crystal & space group & method & colour CIELAB (L*) & colour CIELAB (a*) & colour CIELAB (b*) & colour CIELAB (C*) \\
\hline
ScCu$_2$Ge$_2$ & P4/nmm & DFT (r2SCAN) & 82 & 2 & 3 & 4 \\
D019 Mg$_3$Al & - & DFT (r2SCAN) & 94 & 0.00 & -1 & 1 \\
Y3Ir8B6 & Fmmm & DFT (r2SCAN) & 76 & 3 & 3 & 4 \\
Sr$_2$ZnSi$_3$ & Fmmm & DFT (r2SCAN) & 63 & -1 & -15 & 15 \\
Sr$_2$Mg$_3$Cu$_2$ & C2/m & DFT (r2SCAN) & 87 & -1 & 4 & 4 \\
Ag2GaTeSe4 & P1 & r²SCAN+rVV10 & 67 & -4 & 1 & 4 \\
Mg$_2$CuGa & P2$_1$/m & DFT (r2SCAN) & 86 & 2 & -3 & 3 \\
SrCaY2S4 & P2/m & DFT (r2SCAN) & 51 & 42 & 42 & 59 \\
Zr$_2$AuZn & Amm2 & DFT (r2SCAN) & 75 & 1 & 5 & 5 \\
Pt$_5$Zn$_4$Ga & P4/mmm & DFT (r2SCAN) & 79 & 1 & 7 & 7 \\
La$_3$Sc$_2$Se$_7$ & C2/m & r²SCAN+rVV10 & 57 & -1 & -9 & 9 \\
Heusler ScCu$_2$Ga & Fm$\bar{3}$m & DFT (r2SCAN) & 75 & -1 & 5 & 5 \\
NaCl-type PrP & - & r²SCAN+rVV10 & 64 & 2 & -1 & 2 \\
Ca$_5$Au$_2$Ga$_2$ & Cmce & DFT (r2SCAN) & 83 & -1 & 0.00 & 1 \\
Hf$_6$PtBi & Pm$\bar{3}$ & DFT (r2SCAN) & 83 & 2 & 11 & 12 \\
Cu$_3$Au$_2$Al & Cmmm & DFT (r2SCAN) & 86 & 9 & 15 & 17 \\
PuMnGe & P63/mmc & DFT (r2SCAN) & 76 & 0.00 & 0.00 & 0.00 \\
Tl$_3$(SeO$_4$)$_2$ & R$\bar{3}$m & r²SCAN+rVV10 & 42 & 0.00 & -2 & 2 \\
LaPtAl$_4$ & Cmcm & DFT (r2SCAN) & 80 & 2 & 1 & 2 \\
Tm$_5$Sb$_3$ & Pnma & r²SCAN+rVV10 & 68 & 2 & -1 & 2 \\
L21 MgNi$_2$Sn & - & DFT (r2SCAN) & 70 & -5 & -7 & 9 \\
B2 LiMg & - & DFT (r2SCAN) & 91 & -3 & 4 & 5 \\
ZrAuAl & P$\bar{6}$2m & DFT (r2SCAN) & 77 & 2 & -4 & 5 \\
Fe2WAl & P4/mmm & DFT (r2SCAN) & 76 & -1 & 2 & 2 \\
YbAuIn$_2$ & Cmcm & DFT (r2SCAN) & 81 & -1 & -2 & 2 \\
La$_2$Rh$_3$AgSb$_4$ & P$\bar{4}$m2 & DFT (r2SCAN) & 71 & -3 & 2 & 4 \\
Sc3NS2 & P-3m1 & DFT (r2SCAN) & 56 & 20 & 25 & 32 \\
Y$_2$ZnGa$_9$ & P4/mmm & DFT (r2SCAN) & 90 & 0.00 & -1 & 1 \\
Sc$_2$Co$_3$Sn & P6$_3$/mmc & DFT (r2SCAN) & 79 & 3 & 1 & 3 \\
NiRh$_3$Ge$_4$ & Pm & DFT (r2SCAN) & 77 & 0.00 & 2 & 3 \\
La$_2$Pt$_4$SbAs$_3$ & P$\bar{4}$m2 & DFT (r2SCAN) & 74 & 1 & 2 & 2 \\
CeMgPd$_5$P$_2$ & P4/mmm & DFT (r2SCAN) & 82 & 0.00 & 8 & 8 \\